First-principles data

| formula | symmetry | case | theory | remark | defect formation energy at mid-gap [eV] |
|---|---|---|---|---|---|
| monoclinic Ba2Sr3As4 | P21/c | Sr-site vacancy, lattice site 2a (0 0 0), growth environment most favourable for its incorporation | r2SCAN+rVV10 with HSE06 band edges | further charges may be stable | 0.81 |
| orthorhombic perovskite PbZrO3 | Pbam | Pb interstitial, optimal growth conditions for forming the defect | r2SCAN with HSE06 band edges | - | 4.05 |
| La3Mo4O16F | P-1 | Zr on La's site, site 2i at 0.22 0.72 0.38, in the growth that favours it most | r2SCAN with HSE06 band edges | further charges may be stable | 0.34 |
| valentinite (Sb2O3) | - | interstitial Cu atom, optimal growth conditions for forming the defect | r2SCAN with HSE06 band edges | - | 1.29 |
| rhombohedral CdGa4Sb4Se | R3m | interstitial H atom, optimal growth conditions for forming the defect | r2SCAN+rVV10 with HSE06 band edges | - | 1.86 |
| trigonal Mg2CdO3 | P-3m1 | Li replacing Mg, optimal growth conditions for forming the defect | r2SCAN with HSE06 band edges | further charges may be stable | 0.50 |
| double perovskite Sr2NdTaO6 | - | Sr-site vacancy, optimal growth conditions for forming the defect | r2SCAN with HSE06 band edges | - | 0.73 |
| triclinic Bi2S6O21 | P-1 | interstitial Li atom, optimal growth conditions for forming the defect | r2SCAN with HSE06 band edges | further charges may be stable | 0.77 |
| monoclinic Ba2TiS4 | P21/m | Ti interstitial, optimal growth conditions for forming the defect | r2SCAN+rVV10 with HSE06 band edges | - | 1.83 |
| benitoite-type BaSi4O9 | - | O-site vacancy, 12l Wyckoff site, x = 0.11, y = 0.44, z = 0.11, chemical potential limit most favouring the defect | r2SCAN with HSE06 band edges | further charges may be stable | 1.52 |
| monoclinic AgAuTeSe3 | P21/m | S replacing Se, crystallographic site 2e at (0.4, 0.25, 0.35), synthesis conditions most favoring the defect | r2SCAN+rVV10 with HSE06 band edges | - | 0.14 |
| hexagonal Na6MgS4 | P63mc | interstitial H atom, optimal growth conditions for forming the defect | r2SCAN with HSE06 band edges | further charges may be stable | 1.37 |